Simulation summary

Sr3SiO (100)/BaZrO3 (110) stack / r2SCAN+rVV10 / interfacial work of separation 0.671 J/m2 / minimum atom–atom distance between film and substrate 2.44 angstrom / dipole potential step across the interface -0.300 eV
R-3 MnTiO3(01-12) on F-43m AlP(110) / r2SCAN+rVV10 / interfacial work of separation 1.21 J/m2 / minimum atom–atom distance between film and substrate 1.75 angstrom / dipole potential step across the interface -1.37 eV